Simulation summary

DFT (PBEsol) predicts that Zn₆S₃Se₂Te (space group P3m1) has a unit cell volume of 259.6 Å³ and a number of formula units Z of 1.
r2SCAN+rVV10 predicts that Mg₃HgSe₃S (space group R3m) has a unit-cell volume (hexagonal axes) of 619.2 Å³ and a number of formula units Z of 3.
DFT (r2SCAN) gives Al₈PAs₇ (space group R3m) a unit cell volume (hexagonal axes) of 1084 Å³ and a number of formula units Z of 3.
DFT (r2SCAN) predicts that Ti₂MoSi₂ (space group P4/mbm) has a unit cell volume of 147.4 Å³ and a number of formula units Z of 2.
DFT (PBE) predicts that Ba₂PdCl₂ (space group P3̄m1) has a conventional cell volume (5 atoms) of 173.5 Å³ and a volume per atom of 34.70 Å³.
DFT (r2SCAN) gives TiNb₃CN₃ (space group P3m1) a unit cell volume of 85.92 Å³ and a number of formula units Z of 1.
r2SCAN+rVV10 gives Ag₂ZrI₆ (space group R3̄) a conventional cell volume (hexagonal axes, 27 atoms) of 944.5 Å³.
DFT (PBEsol) gives Na2Cl3 (space group R-3c) a volume of the conventional unit cell (hexagonal axes) of 716.2 Å³ and a number of atoms in the cell of 30.
PET-MAD-S 1.6 (machine-learned potential) predicts that Ge₅Si₃C₂ (space group R3m) has a unit cell volume (hexagonal axes) of 520.1 Å³ and a number of formula units Z of 3.
BEEF-vdW gives SrHfO₃ (strontium hafnate) (space group Pnma) a cell volume V of 281.2 Å³ and a number of formula units Z of 4.
r2SCAN+SOC gives GaAl2N3 (space group Cc) a conventional cell volume (24 atoms) of 257.6 Å³.
hybrid DFT (HSE06) gives Ba₂FeCu₃Ga₁₀ (space group Cm) a conventional cell volume of 601.7 Å³, a number of formula units Z of 2 and a volume per atom of 18.80 Å³.
HSEsol+SOC predicts that Cd₃Zn₄O₇ (space group R3m) has a cell volume (hexagonal axes, Z = 3) of 556.1 Å³.
DFT (r2SCAN) predicts that Li₅TaO₅ (space group C2/m) has a volume of the unit cell of 212.6 Å³ and a number of formula units Z of 2.
PET-MAD-S 1.6 (machine-learned potential) predicts that Li₃BiS₄ (space group I4̄2m) has a unit-cell volume (Z = 2) of 360.3 Å³ and a volume per atom of 22.52 Å³.
DFT (r2SCAN) predicts that Pd₂Pt₂Ni₃ (space group Cmmm) has a unit cell volume of 192.5 Å³, a number of formula units Z of 2 and a volume per atom of 13.75 Å³.
DFT (r2SCAN) gives BaGa₂Te₄ (space group I422) a cell volume of 501.9 Å³ and a number of atoms in the cell of 14.
MACE-MPA-0 (machine-learned potential) gives LuInNb₂O₈ (space group Cm) a volume of the conventional unit cell of 361.2 Å³ and a number of formula units Z of 2.
r2SCAN+U gives Ni12Fe11TiO32 (space group R-3m) a unit cell volume (hexagonal axes, Z = 3) of 1727 Å³.
DFT (PBEsol) gives PbTi₂ZrO₆ (space group P4/mmm) a unit-cell volume of 114.0 Å³ and a number of atoms in the cell of 10.
DFT (r2SCAN) gives KNaHg₂Br₆ (space group R3̄) a cell volume (hexagonal axes) of 1063 Å³, a number of formula units Z of 3 and a volume per atom of 35.43 Å³.
r2SCAN+rVV10 gives CrTeS (space group P3m1) a cell volume (3 atoms) of 66.09 Å³.
DFT (r2SCAN) gives HfAu4Ag (space group C2/m) a unit cell volume of 216.8 Å³ and a number of formula units Z of 2.
DFT (PBEsol) predicts that ZrMoSi (space group Pnma) has a unit cell volume (12 atoms) of 198.0 Å³ and a volume per atom of 16.50 Å³.
SevenNet-0 (machine-learned potential) gives ZrSnO4 (space group P21/c) a volume of the conventional unit cell of 156.1 Å³ and a number of atoms in the cell of 12.
rev-vdW-DF2 predicts that Ti₂Ir (space group I4/mmm) has a volume of the conventional unit cell (Z = 2) of 91.23 Å³ and a volume per atom of 15.20 Å³.
DFT (r2SCAN) predicts that Rb3La2InO6 (space group C2/m) has a volume of the conventional unit cell (24 atoms) of 439.7 Å³.
HSE06+D3 gives Ge₄Se₉ (space group Pca2₁) a unit-cell volume of 1425 Å³, a number of formula units Z of 4 and a volume per atom of 27.41 Å³.
DFT-LDA predicts that WVN₂ (space group P3m1) has a volume of the conventional unit cell (4 atoms) of 43.37 Å³.
DFT-LDA gives wurtzite aluminum nitride (space group P6₃mc) a cell volume of 40.59 Å³ and a number of formula units Z of 2.
DFT (r2SCAN) predicts that alpha-copper(II) pyroarsenate has a volume of the unit cell of 553.5 Å³ and a number of atoms in the cell of 44.
BEEF-vdW gives RbNaTl₂Si₂ (space group P4mm) a volume of the conventional unit cell of 190.4 Å³, a number of formula units Z of 1 and a volume per atom of 31.74 Å³.